Nd3CuSnS7 (space group P63)
functional: r2SCAN
refractive index n⊥ for polarisation normal to c: 2.669
n (E ∥ c): 2.614

ZnSnAsP (space group Cc)
functional: r2SCAN
refractive index n for polarisation along θ = 49° from z, φ = 0° from x: 3.415
refractive index for polarisation parallel to the b-axis: 3.450
refractive index n for polarisation along θ = 41° from z, φ = 180° from x: 3.493

BeSiAsP (space group I212121)
functional: r2SCAN
refractive index for light polarized along the a axis: 3.023
refractive index for polarisation parallel to the b-axis: 3.017
n (E ∥ c): 3.038

LaYZn2As2O2 (space group P4mm)
functional: r2SCAN
refractive index n⊥ for polarisation normal to c: 3.124
n (E ∥ c): 2.689